Compound; Space group; Functional; Direct contribution to the absorption coefficient at 589 nm [per μm]; Ideal solar cell efficiency for a 0.5 μm thick absorber with direct absorption only [%]
Ag4F7Rh; No. 216; r2SCAN shifted to the HSE06 gap; 0.00; 8.1